r²SCAN shifted to the HSE06 gap gives rhombohedral CaIn4MgS8 in R3m a theoretical energy difference ΔE (absorption onset minus band gap) of 0.42 eV, a lowest photon energy with direct absorption coefficient α_dir ≥ 10 μm⁻¹ of 3.13 eV, a linear absorption coefficient (direct transitions, 589 nm) of 1.7 per μm and an ideal PCE at 0.5 μm absorber thickness (direct transitions only) of 17.7 %.
HSE06 with spin–orbit coupling predicts that monoclinic Hg2MgTe3 in Cc has a σ/τ in the direction of maximum conductivity at zero doping and T = 600 K of 0.0019 ×10¹⁸ per Ω m s, a σ/τ in the direction of maximum conductivity at zero doping and T = 900 K of 0.040 ×10¹⁸ per Ω m s, a σ2/τ (undoped, 600 K) of 0.0018 ×10¹⁸ per Ω m s, a σ2/τ (undoped, 900 K) of 0.039 ×10¹⁸ per Ω m s, a σ3/τ (undoped, 600 K) of 0.0018 ×10¹⁸ per Ω m s and a σ3/τ (undoped, 900 K) of 0.039 ×10¹⁸ per Ω m s.
r²SCAN+U gives tetragonal BaCo4O12Sb2 in I4/m (at 600 K) a phonon thermal conductivity along the a axis of 4.1 W/m·K, a phonon thermal conductivity along b of 4.1 W/m·K and a phonon thermal conductivity parallel to c of 8.4 W/m·K.
r²SCAN predicts that monoclinic EuKO3Pd in C2/m has a theoretical Eg (direct) of 0.16 eV.
r²SCAN+rVV10 gives monoclinic F5GeSe2 in C2/m (remark: has imaginary modes) a phonon ω_min (imaginary modes negative) of -102 cm-1.
r²SCAN+rVV10 gives a-(In2O3)0.681(MgO)0.319 (remark: a learned potential made the glass) a high-frequency dielectric constant of 4.32 and a static dielectric constant of 15.0.
r²SCAN predicts that rhombohedral Fe8Nb3Zn in R3m has a (ρλ)_max (worst transport axis) of 20.1 ×10⁻¹⁶ Ω m² and a degree of spin polarization of the current of 3 %.
r²SCAN predicts that tetragonal Ge2Mn2Na in I4/mmm has a bulk modulus B of 54 GPa.